Calculated properties

HSE predicts that MnCo$_{3}$ [P6$_{3}$/mmc, #194] (on the lattice of WCo3) has a computed band gap of 0.0 eV.
r²SCAN gives ordered Mg$_{0.5}$Hg$_{0.25}$Cd$_{0.25}$S [I$\bar{4}$2m, #121] a theoretical density of 4.22 g/cm^3, a formation energy ΔE$_{cp}$ relative to the most competing phases of 27 meV per atom and a cohesion energy of 3.17 eV per atom.